Simulation summary

the study of a defect (r2SCAN+rVV10, along one configuration coordinate) gives P on S's site in (CH4)(S8)2 (space group P-4) a room-temperature linewidth of the acceptor emission band of 0.29 eV and a Huang–Rhys parameter S of the defect center of 6.6.
the study of a defect (r2SCAN+rVV10, along one configuration coordinate) predicts that B on C's site in C4H (space group P-3m1) has a room-temperature linewidth of the acceptor emission band of 0.36 eV and a Huang–Rhys parameter S of the defect center of 0.90.